Simulation summary

Mg4Pt2Cu (R-3m) by DFT (r2SCAN) -> conventional cell volume (hexagonal axes) 362.0 Å³, number of atoms in the cell 21